First-principles data

hybrid DFT (HSE06) gives PaBO4 (I41/amd) a unit cell volume of 259.4 Å³, a number of formula units Z of 4 and a volume per atom of 10.81 Å³. DFT (PBEsol) gives rock-salt ScSb (Fm-3m) a unit cell volume of 196.0 Å³ and a number of formula units Z of 4. r2SCAN+rVV10 gives tetragonal InSbS4 (I-4) a unit-cell volume of 326.2 Å³ and a number of formula units Z of 2. SevenNet-l3i5 (machine-learned potential) gives trigonal cobalt metaphosphate (P-31m) (remark: not the ground state) a volume of the unit cell (9 atoms) of 77.98 Å³ and a volume per atom of 8.664 Å³. PET-OMat-S+D3(BJ) (machine-learned potential) gives monoclinic Lu2PCl2Br (P2/m) a unit cell volume (12 atoms) of 359.8 Å³ and a volume per atom of 29.98 Å³. r2SCAN+rVV10 predicts that triclinic LaGeO2(PO4) (P-1) has a unit cell volume (72 atoms) of 894.2 Å³. PET-MAD-S 1.6 (machine-learned potential) gives cubic indium nitride (F-43m) a volume of the unit cell of 124.7 Å³, a number of formula units Z of 4 and a volume per atom of 15.59 Å³. DFT (PBEsol) predicts that inverse perovskite Sc3InC has a unit cell volume (Z = 1) of 91.27 Å³. BLYP predicts that Cr3C2 (Pnma) has a unit-cell volume of 182.0 Å³ and a number of atoms in the cell of 20. GFN1-xTB (tight binding) predicts that trigonal InAl5P6 (P3m1) has a volume of the conventional unit cell of 268.0 Å³ and a number of atoms in the cell of 12. DFT (r2SCAN) predicts that tetragonal SnSiO4 (P-421m) has a unit cell volume of 118.1 Å³ and a number of formula units Z of 2. DFT (PBE) gives zinc-blende Si0.5Ge0.5 (F-43m) a volume of the unit cell (8 atoms) of 175.4 Å³. PET-OMAD-S (machine-learned potential) gives NbO2 (C2/m) a unit-cell volume (24 atoms) of 318.7 Å³. DFT (PBEsol) gives orthorhombic ZrPd8 (Immm) a conventional cell volume of 270.7 Å³, a number of formula units Z of 2 and a volume per atom of 15.04 Å³. PET-OMAD-S (machine-learned potential) gives cubic ruthenium monosilicide (F-43m) a unit cell volume of 145.1 Å³ and a number of formula units Z of 4. DFT (r2SCAN) gives monoclinic Fe2PS3 (Pm) a conventional cell volume (6 atoms) of 81.42 Å³ and a volume per atom of 13.57 Å³.